Calculated properties

With r2SCAN+rVV10, we obtain for a-TeO2 (remark: a learned potential made the glass; this method failed its lab check; its conductivities tend to be low) a Allen-Feldman thermal conductivity at 300 K of 0.529 W/(m K) and a thermal diffusivity at 300 K of 0.254 mm²/s.

With r2SCAN+rVV10, we obtain for Y3PTe2 in C2/m an interband ε2 (0.5 eV) of 15, an interband ε2 (0.75 eV) of 8.0, an interband ε2 (1 eV) of 9.4, an interband ε2 (1.25 eV) of 7.8, an interband ε2 (1.5 eV) of 9.8 and an interband ε2 (2 eV) of 4.0.